crystal; symmetry; case; functional; remark; result
antiperovskite MgCo3C (100); No. 221; -; r²SCAN; on the MgCo side of (100), N next to Co and Mg, H to Co; "energy barrier for NH3 dissociation from the molecularly adsorbed state (r²SCAN) 0.65 eV; r2SCAN dissociative adsorption energy of NH3 (adjacent fragments) -1.83 eV; r²SCAN transition state energy for dissociative chemisorption of NH3 -0.196 eV"
TiNbB4 (titanium niobium boride); No. 191; (10-12) face; r²SCAN; on (10−12), N next to Ti, H to B and Ti; "energy barrier for NH3 dissociation from the molecularly adsorbed state (r²SCAN) 1.17 eV; r2SCAN E_act for surface dissociation of NH3 (gas-phase initial state) 0.20 eV; r2SCAN dissociative adsorption energy of NH3 (adjacent fragments) -1.10 eV; r²SCAN transition state energy for dissociative chemisorption of NH3 0.197 eV"